Simulation summary

With DFT (PBEsol), we obtain for NiNbS$_{2}$ [#186] (remark: metallic, and in good metals electrons carry most of the heat) a Debye mean of the sound speeds of 4.00 km/s, a highest sound speed in any direction of 8.22 km/s, a lowest sound speed in any direction of 3.38 km/s, an acoustic impedance of a polycrystal of 38.9 MRayl and a least lattice thermal conductivity at 300 K by Cahill's model of 1.06 W/(m K).
Experiment gives unstrained AlP (zincblende, F-43m) a band gap of 2.41 eV (300 K, indirect). With WC, we obtain for zinc-blende AlP [F-43m] (-1.6% biaxial strain in the (110) plane) a calculated band gap of 1.23 eV.